DFT results

| Formula | Symmetry | System | Theory | Remark | Effective mass of electrons [m₀] | experiment |
|---|---|---|---|---|---|---|
| 3R-MoS2 | No. 160 | - | r²SCAN+D3(BJ) | doubtful | 0.66 | MoS2 (P63/mmc): electron mass 0.85 m_e (approximate, electron-doped surface layer, density of order 1e13 cm-2, ARPES) |
| Bi2CeRb3Se6 | No. 12 | - | r²SCAN+rVV10 | - | 0.94 | - |
| Pt2CoRb2Se4 | No. 12 | - | r²SCAN+rVV10 | - | 1.50 | - |
| Hf2PbBaO6 | No. 25 | [001], [010] shear strain component = +4.5% | DFT-PBEsol | - | 0.95 | - |
| MgBaS2 | No. 62 | - | r²SCAN+rVV10 | - | 0.50 | - |
| OsHg2NaO4 | No. 119 | - | r²SCAN+rVV10 | - | 2.40 | - |
| Ga4NbO8 | C2/m | - | DFT-r2SCAN | - | 6.10 | - |
| ordered Cs0.5K0.5H2 | No. 1 | - | DFT-r2SCAN | - | 0.84 | - |
| ordered SrZn0.5Cd0.5OS | No. 8 | - | DFT-r2SCAN | - | 0.29 | - |
| MnInCrS4 | Imma | - | DFT-r2SCAN | - | 1.00 | - |
| Au2SiSe2S | No. 36 | - | vdW-DF2 | doubtful | 0.53 | - |
| CaMoSbO6 | C2/c | - | r²SCAN+U | - | 2.70 | - |
| DyRbO2 | No. 166 | - | DFT-r2SCAN | - | 0.58 | - |
| ordered Rb0.5Li0.5CuCl2 | No. 23 | - | r²SCAN+rVV10 | - | 0.64 | - |
| SiC | No. 156 | +1% strain applied along the [1-100] axis | PBEsol+D3(BJ) | - | 0.35 | unstrained SiC (α, P63mc): electron mass 0.6 m_e (averaged effective mass) |
| hcp Ar | P63/mmc | at 2 GPa | MS1 | - | 0.53 | Ar (solid, Fm-3m) at ambient pressure: electron mass 0.5 m_e (from Wannier series of Xe impurity, impurity exciton spectra) |
| Be2MgCaH8 | No. 147 | - | DFT-r2SCAN | - | 0.92 | - |
| GaScO3 | No. 148 | - | DFT-r2SCAN | - | 2.40 | - |
| C4O2Se4 | P21/c | +1.5% biaxial strain in the (010) plane | PBEsol+D3(BJ) | - | 3.43 | - |
| 3R-WSe2 | No. 160 | - | r²SCAN+rVV10 | - | 0.56 | - |
| double perovskite TaAlSr2O6 | - | - | DFT-PBEsol | - | 0.76 | - |
| BaSrScSbO6 | R3 | on the lattice of BaSrScBiO6 | DFT-r2SCAN | - | 0.59 | - |
| K3ScNb2O8 | P-3m1 | - | AM05 | - | 1.02 | - |
| MnH2S2 | C2/m | - | r²SCAN+rVV10 | - | 1.20 | - |